Calculated properties

Ca1 In2 S4 (#66), electrons as charge carriers by HSE06 + SOC => maximum PF/τ at 300 K 13 ×10¹⁰ W/(m K² s), maximum PF/τ at 600 K 29 ×10¹⁰ W/(m K² s), maximum PF/τ at 900 K 41 ×10¹⁰ W/(m K² s)